1. BaAgGe5 [I-4m2]: DFT-r2SCAN net magnetic moment 0.00 μB per formula unit
2. K2MnW3O12 [R-3m]: r²SCAN+U net magnetic moment 3.00 μB per formula unit